Calculations on Pd₄Zn [#166] with DFT-r2SCAN yield an EFG Vzz (Zn) of -6.05 ×10²¹ V/m², an asymmetry parameter of the electric field gradient at Zn of 0.00, a Zn NQCC (absolute value) of 17.9 MHz and a position of the highest-frequency peak in the zinc NQR spectrum of 5.36 MHz. With DFT-r2SCAN, we obtain for Ba₄ZrRu₃O₁₂ [#166] an average on-site IFC (Ba) of 78 N/m, an average on-site IFC (Zr) of 309 N/m, an average on-site IFC (Ru) of 534 N/m and an average on-site IFC (O) of 168 N/m. Experiment gives In (I4/mmm) a longitudinal speed of sound of 2.5 km/s, a transverse speed of sound of 0.91 km/s and a Debye temperature of 108 K (low-temperature value). Experiment gives In (tetragonal, I4/mmm) a Poisson's ratio of 0.45. Calculations on bcc In with vdW-DF2 yield a single-crystal elastic constant C44 of 2.30 GPa, a Hill-averaged Poisson ratio of 0.446, a polycrystalline longitudinal elastic wave velocity vl of 1.876 km s⁻¹, a speed of sound (shear waves, polycrystal) of 0.588 km s⁻¹ and a Debye temperature from elastic constants of 61.40 K. Calculations on BaCo2Al5 [Immm] with DFT-r2SCAN yield a Co NQCC (absolute value) of 19.5 MHz and a position of the highest-frequency peak in the cobalt NQR spectrum of 4.17 MHz.